Computed values

Formula & Symmetry & Functional & Unscreened plasma energy of the conduction electrons [eV] & Lowest of the three principal unscreened plasma energies [eV] & Lowest-energy plasmon [eV] & Plasmonic quality factor −ε1/ε2 at 633 nm & Solar absorptance αs (opaque) [%] & Visible light transmittance of a 10 nm film [%] \\
\hline
tetragonal LaCuGa₅ & P4/mmm & r²SCAN & 5.85 & 5.16 & 13.70 & 0.59 & 27 & 16 \\